{"formula": "film of Cmcm HfSi2(010) on P6/mmm LaZn5(10-10), lattice match 2", "xc": "r²SCAN+rVV10", "interfacial work of separation [J/m2]": 2.56, "shortest nearest-neighbour distance across the interface [Å]": 2.33, "contact potential difference Φ(HfSi2) − Φ(LaZn5) [eV]": 0.0203}
{"formula": "film of P3121 GaPO4(10-10) on R-3 ZnPtF6(01-12)", "xc": "r²SCAN+rVV10", "interfacial work of separation [J/m2]": 0.641, "shortest nearest-neighbour distance across the interface [Å]": 1.92, "interfacial dipole shift [eV]": -0.821}
{"formula": "film of P-6m2 LiPd(10-10) on I4/mmm TiAl3(001)", "xc": "r²SCAN+rVV10", "interfacial work of separation [J/m2]": 4.04, "shortest nearest-neighbour distance across the interface [Å]": 2.48, "contact potential difference Φ(LiPd) − Φ(TiAl3) [eV]": 0.402}
{"formula": "CuAu(101) on Ta-ended TaN(10−12) (tungsten carbide structure)", "xc": "r²SCAN+rVV10", "interfacial work of separation [J/m2]": 3.53, "W_adh (upper limit 2 × metal surface energy) [J/m2]": 2.81, "contact angle [deg]": 0, "interfacial separation [Å]": 1.85}
{"formula": "film of P4/nmm Bi2OS2(001) on I-42d CuInSe2(110)", "xc": "r²SCAN+rVV10", "interfacial work of separation [J/m2]": 0.441, "shortest nearest-neighbour distance across the interface [Å]": 2.32, "interfacial dipole shift [eV]": -0.539}
{"formula": "P63/mmc BN(0001) on F-43m CdTe(100), fit 2", "xc": "r²SCAN+rVV10", "interfacial work of separation [J/m2]": 0.271, "shortest nearest-neighbour distance across the interface [Å]": 3.42, "interfacial dipole shift [eV]": -0.419}
{"formula": "film of P-4m2 InGaP2(100) [zincblende (110)] on Pa-3 PtP2(100), lattice match 4", "xc": "r²SCAN+rVV10", "interfacial work of separation [J/m2]": 1.75, "shortest nearest-neighbour distance across the interface [Å]": 2.21, "interfacial dipole shift [eV]": -0.834}
{"formula": "film of Fd-3m NdPt2(100) on I-42d ZnSnAs2(100)", "xc": "r²SCAN+rVV10", "remark": "this method failed a lab check: work of separation", "interfacial work of separation [J/m2]": 2.35}
{"formula": "film of P-3m1 HfSe2(0001) on I-42d AgAlTe2(101)", "xc": "r²SCAN+rVV10", "interfacial work of separation [J/m2]": 0.19, "shortest nearest-neighbour distance across the interface [Å]": 3.59, "interfacial dipole shift [eV]": 0.11}
{"formula": "film of Pmc21 AlGaN2(100) [wurtzite (11-20)] on R-3m Sr3V2O8(01-12)", "xc": "r²SCAN+rVV10", "interfacial work of separation [J/m2]": 1.42, "shortest nearest-neighbour distance across the interface [Å]": 1.81, "interfacial dipole shift [eV]": 0.88}
{"formula": "BeO(10−10)–Pt3Sn(111) interface", "xc": "r²SCAN+rVV10", "remark": "this method failed a lab check: a work of adhesion's change between two substrates", "interfacial work of separation [J/m2]": 0.66, "W_adh (upper limit 2 × metal surface energy) [J/m2]": 0.66, "contact angle [deg]": 128}
{"formula": "film of I41/amd LuPO4(110) on Pm-3m BaSnO3(100)", "xc": "r²SCAN+rVV10", "interfacial work of separation [J/m2]": 0.973, "shortest nearest-neighbour distance across the interface [Å]": 2.08, "interfacial dipole shift [eV]": 1.26}
{"formula": "film of Pm-3m HoTl(110) on P63/mmc Ru(0001), lattice match 4", "xc": "r²SCAN+rVV10", "interfacial work of separation [J/m2]": 3.45, "shortest nearest-neighbour distance across the interface [Å]": 2.59, "contact potential difference Φ(HoTl) − Φ(Ru) [eV]": -1.35}
{"formula": "film of Aea2 Si2CN4(100) on P212121 ZnO2H2(001)", "xc": "r²SCAN+rVV10", "interfacial work of separation [J/m2]": 1.60, "shortest nearest-neighbour distance across the interface [Å]": 1.64, "interfacial dipole shift [eV]": 0.365}
{"formula": "Hf-terminated SrHfO3(101)–Ni(001) interface", "xc": "r²SCAN+rVV10", "remark": "this method failed a lab check: a work of adhesion's change between two substrates", "interfacial work of separation [J/m2]": 2.12, "W_adh (upper limit 2 × metal surface energy) [J/m2]": 2.12, "contact angle [deg]": 106}
{"formula": "two-layer CrSe2 slab", "xc": "r²SCAN+rVV10", "remark": "this method failed a lab check: work of separation", "work of adhesion [J/m2]": 0.438}
{"formula": "Fm-3m Co(100) on Fmmm Cs2P3(001)", "xc": "r²SCAN+rVV10", "remark": "this method failed a lab check: work of separation", "interfacial work of separation [J/m2]": 0.374}
{"formula": "film of Fm-3m SrF2(110) on P63/mmc MoSe2(0001)", "xc": "r²SCAN+rVV10", "interfacial work of separation [J/m2]": 0.292, "shortest nearest-neighbour distance across the interface [Å]": 3.25, "interfacial dipole shift [eV]": -0.0949}
{"formula": "film of Pm-3n V3Sn(100) on Fd-3m TiW(100) [bcc (100)]", "xc": "r²SCAN+rVV10", "interfacial work of separation [J/m2]": 4.14, "shortest nearest-neighbour distance across the interface [Å]": 2.50, "contact potential difference Φ(V3Sn) − Φ(TiW) [eV]": -0.10}
{"formula": "film of P63/mmc Ti(0001) on P63/mcm Ti5Si3(10-10)", "xc": "r²SCAN+rVV10", "interfacial work of separation [J/m2]": 4.31, "shortest nearest-neighbour distance across the interface [Å]": 2.52, "contact potential difference Φ(Ti) − Φ(Ti5Si3) [eV]": 0.994}
{"formula": "film of Fm-3m Na2S(111) on P-421m BaS3(100), lattice match 2", "xc": "r²SCAN+rVV10", "interfacial work of separation [J/m2]": 0.309, "shortest nearest-neighbour distance across the interface [Å]": 2.66, "interfacial dipole shift [eV]": -0.960}
{"formula": "film of Fd-3m SrPd2(111) on C2/m In2Ge2O7(110)", "xc": "r²SCAN+rVV10", "remark": "this method failed a lab check: work of separation", "interfacial work of separation [J/m2]": 1.75}
{"formula": "film of P63/mmc PdTe(0001) on P-1 CaGe2O5(10-1)", "xc": "r²SCAN+rVV10", "remark": "this method failed a lab check: work of separation", "interfacial work of separation [J/m2]": 0.56}
{"formula": "Al-terminated LiAlO2(101)–Fe(110) interface", "xc": "r²SCAN+rVV10", "remark": "this method failed a lab check: a work of adhesion's change between two substrates", "interfacial work of separation [J/m2]": 1.85, "W_adh (upper limit 2 × metal surface energy) [J/m2]": 1.85, "contact angle [deg]": 110}